{"compound": "C8H2O3Br2", "space_group": "P-1", "method": "r2SCAN+rVV10", "bandgap pressure coefficient αP [meV/GPa]": -280, "calculated hydrostatic deformation potential of the gap (dE_g/dlnV) [eV]": 3.28, "calculated rate of change of the minimum vertical gap with the natural logarithm of volume [eV]": 3.11, "bulk modulus under hydrostatic loading [GPa]": 11.7}
{"compound": "Rh2ZnGe", "space_group": "Fm-3m", "system": "(110) surface, 8.4 Å film", "method": "optB88-vdW", "near-Fermi-level density of states (DOS, window half-width ≈ 0.2 eV) [states/eV per atom]": 0.511}
{"compound": "Hf3TiBi2As2", "space_group": "P-3m1", "system": "P-3m1 ordered phase, 50% dissimilar pairs", "method": "DFT-HSE06", "near-Fermi-level density of states (DOS, window half-width ≈ 0.4 eV) [states/eV per atom]": 0.275}
{"compound": "Ba2ZnSbN", "space_group": "P21/m", "method": "r2SCAN + spin-orbit coupling", "remark": "The undoped crystal's own electrons and holes change the coefficient by 10 μV/K or more up to 10¹⁸ per cm³ at 600 K and up to 10¹⁹ at 900 K, and the second set's often at heavier doping and lower temperature too. Those values hang on the gap, and on giving electrons and holes the same relaxation time. r2SCAN usually makes a gap too narrow. HSE06 gives these bands a gap of 0.96 eV", "undoped Seebeck coefficient at 300 K [uV/K]": 552, "undoped Seebeck coefficient at 600 K [uV/K]": 279, "undoped Seebeck coefficient at 900 K [uV/K]": 194}
{"compound": "Mn17Si2C4", "space_group": "P21/m", "method": "DFT-r2SCAN", "remark": "metallic, and in good metals electrons carry most of the heat", "B/G": 1.37, "longitudinal sound velocity vL [km s⁻¹]": 5.87, "transverse wave speed cT [km s⁻¹]": 3.57, "Debye sound velocity vD [km s⁻¹]": 3.94, "θD [K]": 524, "minimum phonon thermal conductivity [W m⁻¹ K⁻¹]": 1.4}
{"compound": "Rb2HfI5Br", "space_group": "I4mm", "method": "r2SCAN+rVV10", "convex hull distance ΔE_hull [meV per atom]": 12, "E_coh per atom [eV per atom]": 3.36, "ρ [g cm⁻³]": 4.84, "E_form (SOC) [eV per atom]": -1.444}
{"compound": "Tl2CdMoF6", "space_group": "Fm-3m", "method": "r2SCAN+U", "average net Bader charge per Tl atom [e]": 0.77, "average net Bader charge per Cd atom [e]": 1.24, "average net Bader charge per Mo atom [e]": 2.10, "average net Bader charge per F atom [e]": -0.81}
{"compound": "GaAlS3", "space_group": "Cmc21", "method": "PET-OMAD-S+D3(BJ) (machine-learned potential)", "formation energy [eV per atom]": -1.02}
{"compound": "CdZn2Sn3N6", "space_group": "I-42d", "method": "r2SCAN+rVV10", "ρ [g cm⁻³]": 6.73, "E_coh per atom [eV per atom]": 3.71}
{"compound": "Mg4In7Sn", "space_group": "P-1", "method": "DFT-r2SCAN", "color coordinate L*": 95, "CIE 1976 a* coordinate": 0.00, "b* (CIELAB color)": -1, "CIELAB chroma C*": 1}
{"compound": "Ba3Cu2O5(112)", "space_group": "Immm", "system": "outermost layer half a plane of BaO, subsurface Cu", "method": "DFT-r2SCAN", "position of filled surface states above the valence band edge [eV]": 0.28, "unoccupied surface-state depth (Ec − Ess) [eV]": 0.17, "scalar surface stress ½ Tr f (positive if tensile) [N/m]": 0.2}
{"compound": "Mg2CdTe3", "space_group": "Cc", "system": "Tb-for-Cd substitution, in the growth regime where the defect forms most readily", "method": "r2SCAN+rVV10 with HSE06 band edges", "defect formation energy at the valence band maximum (q = +1) [eV]": -0.25, "defect formation energy at the valence band maximum (q = -1) [eV]": 4.41, "defect formation energy at the valence band maximum (q = -2) [eV]": 7.89}